YVO3 in Pnma, reaction: uptake_O2; the RPA on a reaction (on r2SCAN's orbitals); RPA energy release (−ΔE) for the O2 uptake reaction 5.81 eV per molecule